| formula | space group | case | functional | remark | result |
|---|---|---|---|---|---|
| Ti4PbC2Se | P-6m2, hexagonal | - | r2SCAN+rVV10 | - | density of states within about 0.2 eV of the Fermi level 0.447 states/eV per atom |
| film of I-42d ZnGeP2 (110) on F-43m ZnTe (110) | - | - | r2SCAN+rVV10 with HSE06 band edges | - | valence offset (film less substrate) 0.40 eV; conduction offset (film less substrate) 0.23 eV |
| C8H8O4F2 | P-1, triclinic | - | r2SCAN | - | r2SCAN gap without the coupling 2.48 eV |
| Ba2LaNbO6 | P2_1/c, monoclinic | - | r2SCAN | - | electron density of states mass 1.2 m_e; effective density of conduction states at 300 K 3.3e+19 per cm³; distance to the next conduction band 0.00 eV; hole mass 3.5 m_e; hole density of states mass 9.2 m_e; effective density of valence states at 300 K 6.9e+20 per cm³ |
| Sb4BO6(BO3) | P2_1, monoclinic | - | HSEsol | - | static dielectric constant 12.5 |
| TaMo5 | Cmmm, orthorhombic | - | r2SCAN | - | shear modulus 121 GPa; Young's modulus 314 GPa; Poisson ratio 0.30; density 11.4 g/cm³; hydrostatic bulk modulus 262 GPa; universal anisotropy index 0.27 |
| C13H13N5O6 | P-1, triclinic | - | r2SCAN+rVV10 shifted to the HSE06 gap | - | calculated onset above band gap 0.05 eV; onset of direct absorption at 10 per μm 3.12 eV; direct absorption at 589 nm 0.00 per μm; efficiency of an ideal solar cell 0.5 μm thick by direct absorption 2.7 % |
| zinc blende beryllium selenide | - | temperature: 300 | r2SCAN+rVV10 | - | lattice thermal conductivity in its best direction at 300 K by the Boltzmann equation in r2SCAN 105.32 W/(m K); mean lattice thermal conductivity with one isotope of each element at 300 K by the Boltzmann equation in r2SCAN 256.60 W/(m K); share of the heat-carrying phonons' scattering that is by four-phonon collisions at 300 K by the Boltzmann equation in r2SCAN 8.0 %; free path beyond which half of the heat is carried at 300 K by the Boltzmann equation in r2SCAN 131.2 nm; lattice thermal conductivity along a at 300 K by the Boltzmann equation in r2SCAN 105.32 W/(m K); lattice thermal conductivity along b at 300 K by the Boltzmann equation in r2SCAN 105.32 W/(m K) |
| LaMgRh | Pnma, orthorhombic | - | r2SCAN | - | nearest neighbours (Mg–Rh) 2.78 Å; nearest neighbours (La–Rh) 2.98 Å |
| Pd2CuAu6 | C2/m, monoclinic | - | r2SCAN | - | quadrupole coupling size (Cu) 2.64 MHz; highest NQR line (Cu) 1.33 MHz |
| magnesium aluminate | I-4, tetragonal | - | r2SCAN | - | net magnetic moment 0.00 μB per atom |
| rubidium hexachlorotitanate | P-3m1, trigonal | same cell size and shape as Cs2TiCl6 | r2SCAN | - | static dielectric constant 10.0 |
| ScMg4 | I4/m | - | r2SCAN | - | field gradient Vzz (Sc) -0.50 ×10²¹ V/m²; field gradient's asymmetry (Sc) 0.00; quadrupole coupling size (Sc) 2.64 MHz; highest NQR line (Sc) 0.566 MHz; field gradient Vzz (Mg) 0.53 ×10²¹ V/m²; field gradient's asymmetry (Mg) 0.04 |
| DyPaNi2B8 | I4/mmm | - | r2SCAN | - | density 8.25 g/cm³; energy above competing phases 3 meV/atom; states at Fermi level 0.45 per eV per atom |
| AgCd2AlS4 | I-42m, tetragonal | - | r2SCAN | - | mean linear thermal expansion (100 K) 1.2 ppm/K; mean linear thermal expansion (200 K) 4.2 ppm/K; mean linear thermal expansion (300 K) 5.3 ppm/K; mean linear thermal expansion (400 K) 5.8 ppm/K; mean linear thermal expansion (500 K) 6.0 ppm/K; mean linear thermal expansion (700 K) 6.2 ppm/K |
| Cs3Pr2PmS6 | C2/m, monoclinic | - | r2SCAN+rVV10 | - | mean electron effective mass 0.51 electron masses |
| CsHgAsO4 | P-1, triclinic | - | HSE06 | - | calculated band gap 3.50 eV |
| Mg2Pd2In3 | C2/m, monoclinic | - | r2SCAN | metallic, and in good metals electrons carry most of the heat | bulk over shear modulus 2.52; longitudinal sound speed 4.09 km/s; transverse sound speed 2.08 km/s; mean sound speed 2.33 km/s; Debye temperature 255 K; minimum lattice thermal conductivity 0.62 W/(m K) |
| Na2PbF4 | Fd-3m, cubic | - | r2SCAN | - | electron density of states mass 7.4 m_e; effective density of conduction states at 300 K 5e+20 per cm³; distance to the next conduction band 0.10 eV; hole mass 5.3 m_e; hole density of states mass 22 m_e; effective density of valence states at 300 K 2.5e+21 per cm³ |
| 1L-antimonene/1L-PtTeSe | - | - | HSE06 with r2SCAN's spin-orbit shift | - | calculated lower sheet's gap 1.13 eV; calculated upper sheet's gap 1.47 eV |
| non-crystalline Ge11Te89 | - | - | r2SCAN+rVV10 | a learned potential made the glass | harmonic heat capacity (500 K) 0.203 J/(g K); harmonic heat capacity (600 K) 0.204 J/(g K) |
| V2CSi | Pmn2_1, orthorhombic | - | PBEsol | - | bulk modulus 184 GPa |
| Mg2SnSiAs4 | I-4, tetragonal | under biaxial strain of +2% in the (100) plane | GLLB-SC | - | hole mass (harmonic mean over directions) 0.284 m_e |
| Zn2TeSe | I-42d, tetragonal | Se_Zn defect | r2SCAN+rVV10 with HSE06 band edges | - | transition level above valence band (+2/+1) 0.10 eV; transition level below conduction band (+2/+1) 2.18 eV; transition level above valence band (+1/0) 0.29 eV; transition level below conduction band (+1/0) 1.99 eV; transition level above valence band (0/-1) 1.48 eV; transition level below conduction band (0/-1) 0.81 eV |
| Ca3InN | Pm-3m, cubic | - | r2SCAN | - | absorption of a small sphere in water (400 to 700 nm) 20 μm²/μm³; absorption of a small sphere in water (700 to 1350 nm) 18 μm²/μm³ |
| Rb2MgGeTe4 | I-42m, tetragonal | - | PET-OMAD-S (machine-learned potential) | - | elastic constant C44 9.28 GPa; Poisson's ratio (Hill average) 0.250; longitudinal speed of sound in a polycrystal 2.588 km/s; transverse speed of sound in a polycrystal 1.495 km/s; elastic Debye temperature 152.5 K |
| LaCN2Br | P2_1/m, monoclinic | - | r2SCAN | - | volume 17.0 Å³ per atom |
| CoPdCu2N | P4/mmm, tetragonal | - | PBEsol+DMFT | - | largest lasting moment of a d shell in the paramagnet 1.316 μB; largest instantaneous moment of a d shell 1.677 μB |
| Hg2ZnTe3 | Cc, monoclinic | N_Te defect, at (0.12, 0.43, 0.36), Wyckoff 4a | HSE06 | - | transition level above valence band (0/-1) 0.01 eV; transition level below conduction band (0/-1) 0.65 eV |
| LaRhPd2Al4 | R-3m, rhombohedral | - | r2SCAN | - | interband ε2 (3 eV) 9.3; interband ε2 (5 eV) 7.8 |
| CuIn5S8 | F-43m, cubic | - | r2SCAN | - | electron Frohlich coupling 0.401; electron polaron binding 15 meV; electron polaron mass 0.14 m_e; mean longitudinal polar phonon 37 meV |
| Ge3Sn6C | R3m | at 3 GPa | r2SCAN | - | density of states within about 0.2 eV of the Fermi level 0.133 states/eV per atom |